orthorhombic La3NiSi2 (Pnma, orthorhombic) | r2SCAN | average Bader volume of La 25.2 Å3 | average Bader volume of Ni 18.6 Å3 | average Bader volume of Si 29.9 Å3